DFT results

Calculations on MoSSe in R3m with HSE06+D3 yield a cell volume V (hexagonal axes) of 339.7 Å³, a number of atoms in the cell of 18 and a volume per atom of 18.87 Å³. With EAM (force field), we obtain for AlCu in P-1, triclinic a cell volume V of 134.4 Å³, a number of atoms in the cell of 10 and a volume per atom of 13.44 Å³. Calculations on Be2PN3 in Cc, monoclinic with HSE yield a cell volume V (24 atoms) of 185.3 Å³. Calculations on calcium chloride in Fm-3m, cubic with GGA-PBEsol yield a cell volume V of 290.6 Å³ and a number of atoms in the cell of 12. Calculations on Sr2SbPO6 in Fm-3m, cubic with MACE-MPA-0 (machine-learned potential) yield a cell volume V (40 atoms) of 515.8 Å³. Calculations on Ga3Al2N2Sb3 in R3m, rhombohedral with HSE yield a cell volume V (hexagonal axes, 30 atoms) of 641.1 Å³ and a volume per atom of 21.37 Å³. Calculations on C6Br3F3 in C2/c, monoclinic with rev-vdW-DF2 yield a cell volume V of 821.2 Å³ and a number of atoms in the cell of 48. With PET-OMAD-S (machine-learned potential), we obtain for Te2Se7 in P1, triclinic a cell volume V of 229.9 Å³, a number of formula units Z of 1 and a volume per atom of 25.54 Å³.